First-principles data

At the AM05 level, antifluorite lithium sulfide [Fm-3m] (under biaxial strain of -2.4% in the (111) plane) shows a calculated Eg^dir of 4.348 eV.
In experiments on In0.25Ga0.75As (alloy, F-43m), the band gap is 1.18 eV (film, strained on GaAs, optical measurement). According to PBE0+D3(BJ), ordered In0.25Ga0.75As [R3m] has a calculated Eg^dir of 1.054 eV.